Computed values

Compound; Symmetry; Theory; Result
SnWSe4; No. 10; rev-vdW-DF2; calculated electronic band gap 0.00 eV
Sr2Ru2Rh3B4; Fmmm; r²SCAN; "imaginary part of the interband dielectric function at 0.5 eV 48; imaginary part of the interband dielectric function at 0.75 eV 30; imaginary part of the interband dielectric function at 1 eV 18; imaginary part of the interband dielectric function at 1.25 eV 20; imaginary part of the interband dielectric function at 1.5 eV 21; imaginary part of the interband dielectric function at 2 eV 13"
Bi(SH)S; No. 62; r2SCAN+rVV10; effective mass of electrons 0.44 m_e
Sc8Co2In; No. 44; r²SCAN; resistivity × MFP, worst axis 74.1 ×10⁻¹⁶ Ω m²